HfTiC2 (P4/mmm, tetragonal); LDA; unit cell volume 43.47 Å³; number of formula units Z 1
Pb5C4Ge (R3m, rhombohedral); PBE; unit cell volume (hexagonal axes, Z = 3) 669.5 Å³; volume per atom 22.32 Å³
wurtzite SiGe; Tersoff (force field); unit cell volume 85.09 Å³; number of formula units Z 2
K3CeTm3S8 (R-3m, rhombohedral); r²SCAN+rVV10; unit cell volume (hexagonal axes, Z = 3) 1194 Å³